crystal  space group  functional  result
MoO2F2  #146  DFT (r2SCAN)  calculated E_g (direct) 3.68 eV
LuPdAs  #186  a learned potential, quasi-harmonic to first order, on a structure that the potential relaxed and DFT didn't  average linear thermal expansion coefficient at 300 K (machine-learning potential) 14.7 10⁻⁶/K; MLIP-predicted mode-averaged Gruneisen parameter at T = 300 K 2.40; thermal pressure coefficient at 300 K from a machine-learning potential 5.15 MPa/K; α_a(300 K) from a machine-learned interatomic potential 1.8 10⁻⁶/K; coefficient of thermal expansion in the b direction at 300 K calculated with a machine learning interatomic potential 1.8 10⁻⁶/K; α_c (300 K, MLIP) 40.5 10⁻⁶/K